Calculated properties

Ag4CdFe2O8Sn (space group P1) | r²SCAN | spin-spiral energy gain over the lowest collinear state 0.0 meV per magnetic atom | fraction of the spin-twist energy cost canceled by competing exchange interactions 40 % | angle away from parallel or antiparallel alignment for the spiral's nearest rotating spins 0.00 deg | spin-spiral rotation angle per unit length 0 ° per nm
Cu3O6V (space group Cmc2_1) | r2SCAN+U | spin-spiral energy gain over the lowest collinear state 0.0 meV per magnetic atom | fraction of the spin-twist energy cost canceled by competing exchange interactions 100 % | angle away from parallel or antiparallel alignment for the spiral's nearest rotating spins 0.00 deg | spin-spiral rotation angle per unit length 0 ° per nm